Calculated properties

Mo3Ga3GeSi2 (space group C2) | r2SCAN meta-GGA | total spin moment: 0.00 μB per formula unit